DFT results

When TiAuInGa in Pmmm is calculated with r2SCAN+SOC, the unit cell volume is 69.99 Å³ and the number of formula units Z is 1.
We ran PET-MAD-S 1.6 (machine-learned potential) on IrRh3Al12 in Imm2 and found that its unit cell volume is 488.1 Å³ and its number of formula units Z is 2.